| compound | symmetry | theory | result |
|---|---|---|---|
| tetragonal Cs3PtO2 | P42/mnm, tetragonal | DFT (PBE) | volume of the unit cell (Z = 2) 363.0 Å³ |
| tetragonal TiCl2F | P42/mmc, tetragonal | HSE06+D3 | volume of the unit cell (8 atoms) 160.2 Å³ |
| rhombohedral SrHg2As2 | R-3m, rhombohedral | DFT (PBEsol) | volume of the unit cell (hexagonal axes) 409.1 Å³; number of atoms in the cell 15 |
| marcasite-type RuP2 | - | PET-MAD-S 1.6 (machine-learned potential) | volume of the unit cell (6 atoms) 87.85 Å³ |
| VMn | Pm-3m | vdW-DF-cx | volume of the unit cell 23.02 Å³; number of formula units Z 1 |
| Pt8Zr | I4/mmm | BLYP | volume of the unit cell 307.6 Å³; number of atoms in the cell 18; volume per atom 17.09 Å³ |
| LaInCdTeSe2 | Pm | DFT (PBEsol) | volume of the unit cell (12 atoms) 379.0 Å³ |
| orthorhombic Ge2SeS | Pmc21, orthorhombic | hybrid DFT (HSE06) | volume of the unit cell 183.7 Å³; number of formula units Z 2; volume per atom 22.96 Å³ |